Computed values

r2SCAN gives titanium gallium sulfide (Ti5Ga3S) (space group P63/mcm) a unit cell volume of 284.0 Å³ and a number of formula units Z of 2. MACE-MPA-0 (machine-learned potential) gives Fe3MnPt3Ni (space group P2/m) a unit cell volume of 109.5 Å³ and a number of formula units Z of 1.